Computed values

compound & space group & method & result \\
\hline
InBPSb & R3m & DFT (r2SCAN) & unit cell volume (hexagonal axes) 263.1 Å³; number of atoms in the cell 12 \\
Al$_3$InN$_4$ & No. 215 & DFT (LDA) & unit-cell volume 90.46 Å³; number of formula units Z 1 \\
Zr$_3$Ti$_3$Pb$_2$ & No. 187 & r²SCAN-L & unit cell volume 167.2 Å³; number of formula units Z 1; volume per atom 20.90 Å³ \\
CdHgS$_2$ & No. 160 & PET-MAD-S 1.6 (machine-learned potential) & volume of the unit cell (hexagonal axes) 309.1 Å³; number of formula units Z 3 \\
Y$_5$ScGa$_2$O$_2$ & No. 38 & DFT-PBEsol & unit cell volume (Z = 2) 394.1 Å³ \\
Sc$_2$In$_6$SnC & No. 166 & DFT (r2SCAN) & volume of the unit cell (hexagonal axes, 30 atoms) 691.8 Å³; volume per atom 23.06 Å³ \\
Th$_2$AlH$_4$ & No. 140 & DFT-PBEsol & cell volume (28 atoms) 367.9 Å³; volume per atom 13.14 Å³ \\
TlGdCuI$_5$ & No. 15 & DFT (r2SCAN) & unit cell volume 1319 Å³; number of atoms in the cell 32 \\
LaRhO3 & Pnma & DFT-PBEsol & unit cell volume (Z = 4) 245.2 Å³; volume per atom 12.26 Å³ \\
HfPt$_2$S$_2$Se$_4$ & No. 156 & rev-vdW-DF2 & conventional cell volume 194.7 Å³; number of formula units Z 1 \\
Pt & - & PET-MAD-S 1.6 (machine-learned potential) & conventional cell volume (4 atoms) 61.66 Å³ \\
Ca$_2$PdAuP$_2$ & No. 38 & DFT (r2SCAN) & conventional cell volume (12 atoms) 244.5 Å³ \\
MgBeZn$_2$Se$_4$ & No. 121 & DFT-PBEsol & unit-cell volume (16 atoms) 347.6 Å³ \\
Fe$_2$Ni$_3$Pd$_4$ & No. 12 & DFT (r2SCAN) & unit cell volume 234.2 Å³; number of formula units Z 2 \\
Pd4InGaAl4 & C2/m & MACE-MPA-0 (machine-learned potential) & unit cell volume (20 atoms) 341.7 Å³; volume per atom 17.09 Å³ \\
Al$_4$Si$_2$C$_5$ & No. 166 & DFT (r2SCAN) & unit cell volume (hexagonal axes, Z = 3) 363.7 Å³ \\